First-principles data

formula, symmetry, theory, lowest optical phonon at the zone centre (negative if imaginary) [cm⁻¹]
CdZn7S7Se, "P3m1, No. 156", GGA-PBEsol, 26.40